At the PET-OMat-S+D3(BJ) (machine-learned potential) level, Au1 Cl1 S1 (P-1) shows a conventional cell volume (Z = 2) of 141.4 Å³.